DFT results

| crystal | symmetry | functional | remark | result |
|---|---|---|---|---|
| monoclinic ScGaN₂ | Cm, #8 | HISS | - | calculated band gap 3.74 eV |
| a-Si₆₆H₃₄ (density 2.218 g/cm³) | - | r2SCAN+rVV10 | a learned potential made the glass | harmonic heat capacity (500 K) 1.04 J/(g K); harmonic heat capacity (600 K) 1.09 J/(g K) |